PET-OMat-S (machine-learned potential) gives cubic V₆GeAs [Pm3̄, no. 200] a lowest optical phonon at the zone centre (negative if imaginary) of 135.1 cm⁻¹.